CuInSn2O6 in R3 by SCAN+rVV10 => N(E) within ~0.2 eV of EF 0.736 states/eV per atom
CoCu2Ni6 in P-6m2 by DFT-r2SCAN => average volume of cobalt atoms by Bader partitioning 10.3 Å³, average volume of nickel atoms by Bader partitioning 11.0 Å³, average volume of copper atoms by Bader partitioning 10.7 Å³
Cu5IrZn6 in Cmmm by DFT-r2SCAN => DOS at EF 0.32 per eV per atom
CdSe5Zn4 in I-4m2, Se antisite on the Zn site (Se_{Zn}), 4e (0, 0, 0.2), under optimal growth conditions for forming this defect by r2SCAN with HSE06 band edges (remark: further charges may be stable) => formation energy with the Fermi level at midgap 1.70 eV
Cs3Pr2TbTe6 in C2/m by r2SCAN+rVV10 => Te 5p electron count per atom (filled states) 4.8, tellurium 5p band centre (filled states only, valence band top at zero) -1.48 eV
NaP2Rb2Tl in Ibam by r2SCAN+rVV10 shifted to the HSE06 gap => RI (long-wavelength limit) 2.74, high-frequency dielectric constant 7.51, RI at 589 nm 3.37, optical birefringence (λ → ∞) 0.214, optical birefringence at 589 nm 0.420, lowest photon energy with direct absorption coefficient α_dir ≥ 1 μm⁻¹ 1.51 eV
AgBiSe3Sr in P2_1/m, T/K = 300 by r2SCAN+rVV10 => median mean free path of heat-carrying phonons 22 nm, median heat-carrier speed 1.6 km/s, median relaxation time of heat-carrying phonons 12 ps
Sc2Co2In in Immm by r2SCAN+SOC => magnetocrystalline anisotropy constant 0.058 MJ/m³, E_MAE 0.015 meV per magnetic atom
H6Mg2Sr in P4/mmm, at 4 gigapascals by DFT-r2SCAN (remark: without LO-TO splitting) => highest optical phonon frequency at Γ 1969 cm-1
CH3Br in Cmc2_1 by PBEsol+D3(BJ) (remark: without LO-TO splitting) => highest optical phonon frequency at Γ 3071 cm-1
As4Ba3Cu2Zn2 in P-3m1 by r2SCAN+rVV10 => Ba 5p electron count per atom (filled states) 6.0, Ba 5p-band center vs. EF (occupied states) -13.89 eV, Cu 3d electron count per atom (filled states) 9.8, Cu 3d-band center vs. EF (occupied states) -3.11 eV, Zn 3d electron count per atom (filled states) 10, Zn 3d-band center vs. EF (occupied states) -7.67 eV
NSi3Ta5 in P6_3/mcm, neutral Ta vacancy (V_{Ta}) (17-fold site), 36-atom host supercell, chemical potentials taken from the elemental phases by GAM (remark: doubtful: it includes the strain energy of another functional's geometry) => defect formation energy 4.24 eV
Ag3GaY in Pmmn by DFT-r2SCAN => Y-site Vzz -6.15 ×10²¹ V/m², Y quadrupolar asymmetry parameter ηQ 0.11, Ga-site Vzz -4.16 ×10²¹ V/m², Ga quadrupolar asymmetry parameter ηQ 0.38, magnitude of CQ(Ga) 17.2 MHz, maximum gallium nuclear quadrupole resonance (NQR) frequency 8.81 MHz
LiNaO6Ta2 in R3, superlattice with 1/1 periodicity by DFT-PBEsol => isotropic aggregate VS 3.328 km/s, Debye characteristic temperature from elastic data 488.7 K
InSe(0001) [R3m]/CdS(10-10) [P6_3mc] by r2SCAN+rVV10 => W_sep 0.33 J/m2, shortest interatomic distance across the interface 3.01 Å, interfacial dipole energy -0.82 eV
AgAlCaZn2 in Imm2 by MACE-MPA-0 (machine-learned potential) => lowest Γ-point phonon frequency excluding acoustic modes (imaginary reported as negative) 79.46 cm-1
w-boron arsenide, free holes by HSE06+SOC => maximum power factor divided by relaxation time at 300 K with a Seebeck coefficient magnitude of at least 100 μV/K 3.2 ×10¹⁰ W/(m K² s), maximum power factor divided by relaxation time at 900 K with a Seebeck coefficient magnitude of at least 100 μV/K 26 ×10¹⁰ W/(m K² s)
Ni4P6Sr in C2/c by DFT-r2SCAN => Sr-site Vzz -3.36 ×10²¹ V/m², Sr quadrupolar asymmetry parameter ηQ 0.90, magnitude of CQ(Sr) 24.8 MHz, maximum strontium nuclear quadrupole resonance (NQR) frequency 3.85 MHz
LiYbSb in Pnma, dilute Si solute by DFT-r2SCAN (remark: it replaces Sb; with a chemical potential of -3.17 eV for the replaced atom) => enthalpy of dissolution of the solute from its elemental form -1.82 eV
BiGa2Sc8 in C2/m by DFT-r2SCAN => atomic volume 22.2 Å³ per atom
Ga2I6Pb in R3 by r2SCAN+rVV10 => in-plane electron effective mass m*ab 0.69 m_0, me*[001] 6.3 m_0
anosovite-type tantalum(V) nitride, native N interstitial (N_{i}) by DD-RSH-CAM => ZPL energy for hole capture by the 0 charge state 1.28 eV, E_rel (h⁺ capture at q = 0) 1.14 eV, average phonon energy for hole capture in charge state 0 66 meV, S (Huang–Rhys, lower bound) for h⁺ capture at q = 0 17.2, classical hole capture barrier (q = 0) 0.00 eV
CrHO2Sr in P4/mmm by DFT-r2SCAN => hull distance 0.0 meV per atom, cohesive energy 4.80 eV per atom, density 5.23 g/cc
PbBr2(001) [Pnma]/BaTiO3(100) [P4mm] heterojunction, coincidence cell 2 by r2SCAN+rVV10 with HSE06 band edges => VBO (PbBr2 relative to BaTiO3) 0.744 eV, CBO (PbBr2 relative to BaTiO3) 0.973 eV